DFT-r2SCAN predicts that the (110) surface of Mg4Ni (space group I4/m) (ending in Mg over Mg and Ni) has a change in distance of the outermost Mg atoms from the slab midplane on relaxation of -0.06 Å.

r2SCAN+U gives double perovskite Sr2NiUO6(10-1) surface (terminated by half a layer of O over half a layer of O and O) a change in distance of the outermost O atoms from the slab midplane on relaxation of -0.29 Å.

r2SCAN+rVV10 gives Bi3SeS3(001) surface (space group #11) (terminated by SeS over 2 Bi) a change in distance of the outermost S atoms from the slab midplane on relaxation of -0.31 Å and a change in distance of the outermost Se atoms from the slab midplane on relaxation of -0.29 Å.

DFT-r2SCAN predicts that the (21-30) surface of 2H-AgInO2 (space group P63/mmc) (ending in AgO2 over 2 In) has a change in distance of the outermost Ag atoms from the slab midplane on relaxation of -0.22 Å and a change in distance of the outermost O atoms from the slab midplane on relaxation of 0.01 Å.

DFT-r2SCAN predicts that BaCuSn2(001) surface (space group #63) (terminated by BaCuSn2 over BaCuSn2) has a change in distance of the outermost Ba atoms from the slab midplane on relaxation of 0.18 Å and a change in distance of the outermost Cu atoms from the slab midplane on relaxation of -0.25 Å.